Calculations on orthorhombic CaCu5Al7 (space group Imm2) with r2SCAN yield an energy of formation of -0.31 eV/atom.

Calculations on Ni7SnAs2 (space group I4/mmm) with r2SCAN yield an electrons per atom (filled shells, As 4s) of 1.6, a band centre from the Fermi level (filled shells, As 4s) of -12.91 eV, an electrons per atom (filled shells, As 4p) of 3.9 and a band centre from the Fermi level (filled shells, As 4p) of -5.35 eV.

Calculations on an iron dopant on an indium site (Fe_{In}) in cubic ordered In0.875Al0.125P (space group F-43m) (at (0, 0, 0) on Wyckoff site 4a, growth optimized to form this defect) with r²SCAN+rVV10 with HSE06 band edges yield a formation energy with Fermi level in mid gap of 1.46 eV.

With r2SCAN, we obtain for rhombohedral CuAlSn2O6 (space group R3) (under 8 GPa pressure) (remark: without LO-TO splitting) a top optical phonon of 717 cm-1.

Calculations on tetragonal Ti8Fe6IrPt (space group I4/mmm) ((110) biaxial strain, ε = -1%) with r2SCAN yield a density of states within about 0.4 eV of the Fermi level of 0.728 states/eV per atom, an energy relative to the unstrained cell of 3.286 meV/atom and a mean in-plane stress, positive in tension of -3.853 GPa.

With r²SCAN+rVV10, we obtain for melt-quenched amorphous Ta0.43Hf0.36Si0.21O2.215 (remark: a learned potential made the glass) a density of 7.013 g/cm³, a Young's modulus of 95.864 GPa, a mean coordination of the cations of 5.463, a mean bond length of 1.957 Å and a formation energy of -3.226 eV/atom.

With r²SCAN+SOC, we obtain for holes in tetragonal Ba2CuScO4 (space group P4/mmm) a Seebeck coefficient at 300 K (doping 1e+18 per cm³) of 725 μV/K, a Seebeck coefficient at 300 K (doping 1e+19 per cm³) of 528 μV/K, a Seebeck coefficient at 300 K (doping 1e+20 per cm³) of 343 μV/K and a Seebeck coefficient at 300 K (doping 1e+21 per cm³) of 196 μV/K.

Calculations on In4PSb3 (space group P3m1) with SevenNet-0 (machine-learned potential) yield an energy of formation of -0.11 eV/atom.

With r²SCAN with HSE06 band edges, we obtain for Mg on Na's site in Na4CdU3N8 (space group R-3m) (site 3a at 0 0 0) (remark: further charges may be stable) a zero phonon line (hole capture at charge 0) of 1.92 eV, a relaxation energy (hole capture at charge 0) of 0.39 eV, a mean phonon energy (hole capture at charge 0) of 73 meV, a lower bound on the Huang Rhys factor (hole capture at charge 0) of 5.4, a classical barrier to nonradiative capture (hole capture at charge 0) of 1.49 eV and an emission peak if radiative (hole capture at charge 0) of 1.53 eV.

Calculations on monoclinic WNb2C3 (space group Cm) with PET-MAD-S 1.6 (machine-learned potential) yield a lowest optical phonon at the zone centre (negative if imaginary) of 147.3 cm⁻¹.

With r2SCAN, we obtain for rhombohedral Sr3Pd7Pt2 (space group R-3m) an absorption of a small sphere in water (400 to 700 nm) of 18 μm²/μm³ and an absorption of a small sphere in water (700 to 1350 nm) of 5.1 μm²/μm³.

With HSE06, we obtain for orthorhombic PtGeSe (space group Pca2_1) a calculated least direct gap of 1.48 eV.

With r²SCAN+rVV10, we obtain for Pm-3m RuAl(110) on P-3m1 Pr2O3(0001) (remark: this method failed a lab check: work of separation) a work of separation of 1.46 J/m².

With r2SCAN, we obtain for BaGa4Sb2O12 (space group I4/m) (at 300 K) a lattice thermal conductivity (a) of 4.8 W/(m K), a lattice thermal conductivity (b) of 4.8 W/(m K) and a lattice thermal conductivity (c) of 7.2 W/(m K).

Calculations on tetragonal ordered BeSe0.5S0.5 (space group P-4m2) with r2SCAN yield a strongest Raman line of 528 cm-1, a strongest Raman line percent of area of 47, a strongest Raman line efficiency of 110 ×10⁻⁹ per cm per sr, a total Raman efficiency of 230 ×10⁻⁹ per cm per sr and a mean electronic permittivity of 5.27.

With G0W0 with spin-orbit coupling, we obtain for orthorhombic Zr3WN6 (space group Cmc2_1) a calculated band gap of 2.52 eV.